First-principles data

Formula  Space group  System  Functional  Remark  Result
Sr2PdP2  C2/m, no. 12  -  r2SCAN  -  bare Drude plasma energy 2.46 eV; smallest eigenvalue of the unscreened plasma frequency tensor 0.75 eV; first (lowest) plasmon energy 13.98 eV; percentage of solar radiation absorbed by an opaque slab 62 %; luminous transmittance of a 10 nm thick film 45 %; width of the hyperbolic frequency range 0.35 eV
Ta3Se2  I4/mmm  -  PBEsol+DMFT at 600 K with a fixed double counting, paramagnetic  -  DMFT gap in the paramagnetic phase 0.0 eV; effective mass enhancement from dynamical mean-field theory 1.07; coefficient of the T-linear electronic heat capacity per formula unit in DMFT 5.0 mJ/(mol K²); equal-time local moment from DMFT 1.67 Bohr magnetons; DMFT local moment m_loc on long timescales 0.07 Bohr magnetons
Mn2Ir6B  Fm-3m, no. 225  -  r2SCAN  -  max. atomic-sphere spin moment m_s 3.91 Bohr magnetons
TlWAsO6  Ima2, no. 46  -  r2SCAN  -  E above hull 9 meV/atom; cohesive energy of the solid 5.04 eV atom⁻¹; D_calc 7.65 g/cm^3; SOC-corrected formation energy -1.685 eV atom⁻¹
ScMn6Fe6  Immm, no. 71  -  r2SCAN  -  zz component of the Sc electric-field-gradient tensor in its principal axis system 0.55 ×10²¹ V/m²; electric field gradient asymmetry η at the scandium nucleus 0.91; size of the Sc NMR quadrupolar coupling C_Q 2.91 MHz; highest NQR transition frequency for Sc 0.569 MHz
NbSe2  P63/mmc, no. 194  -  r²SCAN+rVV10  -  single-crystal elastic constant C11 143 GPa; single-crystal elastic constant C12 41.5 GPa; single-crystal elastic constant C13 13.4 GPa; single-crystal elastic constant C33 45.9 GPa; single-crystal elastic constant C44 15.4 GPa
ScSbTe3  R-3m, no. 166  temperature: 300  Boltzmann equation in PET-MAD, on a structure that the potential relaxed and DFT didn't  -  average lattice thermal conductivity at 300 K from the Boltzmann transport equation with a machine-learned potential 1.56 W m-1 K-1; average lattice thermal conductivity without isotope scattering at 300 K from the Boltzmann transport equation with a machine-learned interatomic potential 1.57 W m-1 K-1; mean frequency-normalised phonon linewidth at 300 K from MLIP-based Boltzmann transport 2.73 %; wave-like tunneling fraction of κ_L at 300 K from the Boltzmann transport equation with a machine learning potential 6.66 %; Γ_4ph/Γ_total of heat-carrying modes (300 K, BTE, ML potential) 7.7 %; cutoff MFP giving half of the total lattice thermal conductivity at 300 K by the BTE with a machine-learned force field 28.2 nm
beta-KSiH3  Pnma  -  r2SCAN  -  bulk modulus K 14 GPa
CuPt2Zn  I-4m2, no. 119  -  TM  -  density of states within about 0.2 eV of the Fermi energy 0.626 states/eV per atom; Fermi-surface average of v_F 4.306 10⁵ m/s
La2CoC  Immm, no. 71  -  r²SCAN+rVV10  -  2p orbital population per C atom (occupied states) 3.2; DOS-weighted average of E − E_F over occupied C 2p states -3.33 eV
BaFeB  P4/nmm, no. 129  -  r²SCAN+rVV10  -  N(E_F) 0.61 per eV per atom
Ti4MoMn5  P4/mmm, no. 123  -  r2SCAN  metallic, and in good metals electrons carry most of the heat  K/μ 1.81; compressional wave velocity 6.13 km s⁻¹; speed of sound (transverse waves) 3.46 km s⁻¹; mean sound speed 3.85 km s⁻¹; Debye temperature θ_D 483 K; lower limit of lattice thermal conductivity 1.3 W m-1 K-1
amorphous HfSiO4 with a crystalline Re overlayer, interfacial oxygen 7 nm⁻²  -  -  r²SCAN with HSE06 band edges  a learned potential made the glass; doubtful  φ_Bp 3.883 eV
GaB3As4  I-42m, no. 121  -  HSE06 with spin-orbit coupling  -  theoretical E_g 1.37 eV
BaCdOTe  P63mc, no. 186  -  r²SCAN+rVV10  -  V/N 27.8 A^3/atom
Fe5Co2  I4/mmm, no. 139  -  r2SCAN  -  CIELAB lightness L* 78; redness (a*) 2; b* (CIELAB color) 2; colour coordinate C* (CIELAB) 3
a-(Ti0.3Si0.24Zr0.24Ge0.22)O2  -  -  r²SCAN+rVV10  a learned potential made the glass  material density 3.938 g/cm^3; elastic modulus 91.863 GPa; average cation coordination number 4.980; bond length (mean) 1.893 Å; energy of formation -2.924 eV atom⁻¹
Ba2CdSbP  P21/m, no. 11  -  r²SCAN+rVV10  -  effective mass of electrons 0.62 m_e
CsUO2(NO3)3  R-3c, no. 167  -  r2SCAN  -  ε_s 4.4
V3CoNi2  P4/mmm, no. 123  -  r2SCAN  -  size of the Ni NMR quadrupolar coupling C_Q 6.71 MHz; highest NQR transition frequency for Ni 3.35 MHz
NaErSe2(0001) surface  R-3m, no. 166  terminated by half a layer of Na over Se, from the bulk band edges  HSE06  4f levels left out  surface electron affinity (EA) 0.81 eV
Ca4Cu3Ga  Pmm2, no. 25  -  r²SCAN+rVV10  -  bulk modulus K 40 GPa
ThFe4B  P6/mmm, no. 191  double counting: fixed, kelvin: 600  r²SCAN+DMFT at 600 K with a fixed double counting  -  smaller of the magnetic-ion shares of the valence and conduction band edge states in DMFT, taken as 0 when no gap exists or a wide band sets it 0.00 %
ZrIrGa4  Cmcm, no. 63  -  r2SCAN  -  DOS(E_F) (with SOC) 0.33 per eV per atom
MgHfTiO5  Cmc21, no. 36  (001) plane strained biaxially by +2.4%  r2SCAN  -  directionally averaged hole effective mass (harmonic mean) 1.027 m_e; mean biaxial stress (tension positive) 8.312 GPa
CaCuScSe3  P21/m, no. 11  hole transport  r²SCAN+SOC  The undoped crystal's own electrons and holes change the coefficient by 10 μV/K or more up to 10¹⁸ per cm³ at 600 K and up to 10¹⁹ at 900 K, and the second set's often at heavier doping and lower temperature too. Those values, of which some even have their sign reversed, hang on the gap, and on giving electrons and holes the same relaxation time. r2SCAN usually makes a gap too narrow. HSE06 gives these bands a gap of 1.21 eV  Seebeck coefficient at 600 K and a carrier concentration of 1e+18 cm⁻³ 352 μV K⁻¹; Seebeck coefficient at 600 K and a carrier concentration of 1e+19 cm⁻³ 438 μV K⁻¹; Seebeck coefficient at 600 K and a carrier concentration of 1e+20 cm⁻³ 246 μV K⁻¹; Seebeck coefficient at 600 K and a carrier concentration of 1e+21 cm⁻³ 52 μV K⁻¹
LaCu3B  Pm-3m, no. 221  -  PBEsol  -  V/N 14.8 A^3/atom
Sr4Ru4O11  P1, no. 1  -  r2SCAN  -  magnetic moment per atom 0.42 Bohr magnetons per atom
SrRuSi2  P21/m, no. 11  -  r2SCAN  -  V/N 19.3 A^3/atom
ZnS  P3m1  at 600 K  r2SCAN  -  median heat-carrier MFP 130 nm; median velocity of the phonons responsible for heat conduction 2.7 km s⁻¹; τ_median of heat-conducting phonons 52 ps
C14H12BBrN2O2  C2/m  -  r²SCAN+SOC  -  spin splitting ΔE_VB 0.00 meV; spin-splitting coefficient α_VB 0.00 eV Å; conduction-electron spin splitting 0.00 meV; SOC-induced spin-splitting parameter α (conduction band) 0.00 eV Å
a-Zr-Hf-Nb-O (cation ratio Zr:Hf:Nb = 57:33:10)  -  -  r²SCAN+rVV10  a learned potential made the glass  Cahill–Pohl κ_min at 300 K 0.97 W m-1 K-1; Cahill-Pohl minimum thermal conductivity at high temperature 1.1 W m-1 K-1; longitudinal speed of sound 5.29 km s⁻¹; shear sound velocity 2.74 km s⁻¹